Co3RuB5 (space group Cmcm), gap: HSE06, wavelength: 248, period: 100, width: 30, height: 150 / r2SCAN, with independent particles / film's refractive index n at 248 nm: 2.55 / film's extinction coefficient k at 248 nm: 1.85
Au6ZrHf (space group Pmm2), gap: HSE06, wavelength: 248, period: 100, width: 30, height: 150 / r2SCAN, with independent particles / film's refractive index n at 248 nm: 2.54 / film's extinction coefficient k at 248 nm: 2.56